According to r2SCAN, amorphous W57B31Mo12 (remark: a learned potential made the glass; this method failed its lab check) has a κ$_{tot}$ at 100 K of 1.98 W m-1 K-1, a κ$_{tot}$ at 150 K of 2.82 W m-1 K-1, a κ$_{tot}$ at 200 K of 3.62 W m-1 K-1, a κ$_{tot}$ at 250 K of 4.42 W m-1 K-1, a κ$_{tot}$ at 400 K of 6.83 W m-1 K-1 and a κ$_{tot}$ at 500 K of 8.47 W m-1 K-1.
At the r2SCAN level, glassy TaIr (remark: a learned potential made the glass; some cells are partly ordered; this method failed its lab check) shows a κ$_{tot}$ at 600 K of 7.91 W m-1 K-1.